DFT results

When Ba2PtHfO6 (Fm-3m) is calculated with HSE, the calculated least direct gap is 3.45 eV, the calculated band gap with spin-orbit coupling is 3.36 eV and the calculated least direct gap with spin-orbit coupling is 3.38 eV.
We ran HSE on AgAsO3 (R-3) and found that its calculated least direct gap is 2.21 eV and its calculated band gap with spin-orbit coupling is 2.18 eV.
We ran r2SCAN+U on FeP2O7 (Cc) and found that its calculated least direct gap is 0.94 eV.
We ran r2SCAN+U on RbWO(P2O7) (P2_1/c) and found that its calculated least direct gap is 2.90 eV and its calculated band gap with spin-orbit coupling is 2.73 eV.
We ran HSE on NaInP2O7 (C2) and found that its calculated least direct gap is 6.16 eV and its calculated band gap with spin-orbit coupling is 5.87 eV.
When NaSi (C2/c) is calculated with HSE, the calculated least direct gap is 1.77 eV and the calculated band gap with spin-orbit coupling is 1.68 eV.
We ran HSE on ordered In0.5Al0.5Se (Cm) and found that its calculated least direct gap is 1.76 eV and its calculated band gap with spin-orbit coupling is 1.14 eV.
When CoMn2V3(PO4)6 (P1) is calculated with HSE, the calculated least direct gap is 1.36 eV.
When CaLa2Te4 (P2/m) is calculated with HSE, the calculated least direct gap is 1.34 eV, the calculated band gap with spin-orbit coupling is 1.09 eV and the calculated least direct gap with spin-orbit coupling is 1.09 eV.
We ran r²SCAN on Mg2InSbO6 (R3) and found that its calculated least direct gap is 3.19 eV and its calculated band gap with spin-orbit coupling is 3.08 eV.
When Sr2YCo2GaO7 (Ima2) is calculated with HSE, the calculated least direct gap is 3.29 eV.
We ran HSE on SrCaTa3NbSi8O28 (P1) and found that its calculated least direct gap is 5.23 eV.
When ordered HgGeAs0.5P1.5 (C2) is calculated with HSE06+D3, the calculated least direct gap is 0.79 eV, the density is 6.70 g/cm³ and the energy above competing phases is 15 meV/atom.
We ran HSE on CsLiUSe3 (Cmcm) and found that its calculated least direct gap is 2.58 eV.
When PbFCl-type CaBrF is calculated with HSE, the calculated least direct gap is 6.60 eV, the calculated band gap with spin-orbit coupling is 6.42 eV and the calculated least direct gap with spin-orbit coupling is 6.42 eV.
We ran HSE on NaBaTiSbO6 (P4/nmm) and found that its calculated least direct gap is 4.10 eV and its calculated band gap with spin-orbit coupling is 4.01 eV.